| formula | symmetry | method | result |
|---|---|---|---|
| ordered Si0.25Ge0.75O2 | #9 | rigid-ion Morse (force field) | unit-cell volume (48 atoms) 649.7 Å³; volume per atom 13.54 Å³ |
| Al3InN4 | #25 | HSE06 | unit-cell volume 91.89 Å³; number of formula units Z 1 |
| AlGa3N4 | #26 | PBE | unit-cell volume 183.6 Å³; number of formula units Z 2; volume per atom 11.48 Å³ |
| fluorite-type CoSi2 | Fm-3m | PBE | unit-cell volume 155.6 Å³; number of formula units Z 4 |
| HfAuGa | F-43m | PBEsol | unit-cell volume (Z = 4) 237.6 Å³; volume per atom 19.80 Å³ |
| Ta2P | P63/mmc | r2SCAN | unit-cell volume (6 atoms) 100.6 Å³ |
| ordered In0.25Ga0.75As | #38 | WC | unit-cell volume (16 atoms) 385.8 Å³; volume per atom 24.11 Å³ |
| LaYCl6 | P-6 | PBE | unit-cell volume (8 atoms) 207.1 Å³; volume per atom 25.89 Å³ |
| Li14P2N6O3 | #147 | PET-OMat-S (machine-learned potential) | unit-cell volume (Z = 1) 224.7 Å³ |
| V6KS8 | #147 | r2SCAN | unit-cell volume 264.9 Å³; number of atoms in the cell 15; volume per atom 17.66 Å³ |
| Zn3CaS2Se2 | #38 | HSE06 | unit-cell volume 368.7 Å³; number of formula units Z 2 |
| SiC | #194 | PBE+D3 | unit-cell volume (Z = 2) 33.50 Å³ |